First-principles data

With PBEsol, with the gap widened to HSE06's, we obtain for Be2Si2C3 in #119 (carriers: electrons) an electronic permittivity with the gap widened to HSE06's of 6.7 and a static permittivity with the gap widened to HSE06's of 12.3.